Simulation summary

Task: estimate the PBEsol result for La2Ag2O5 (space group C2/m).
Answer: cell volume V (18 atoms) 266.7 Å³

Task: estimate the RPBE result for hcp Tm (space group P63/mmc, hexagonal).
Answer: volume of the unit cell (2 atoms) 63.38 Å³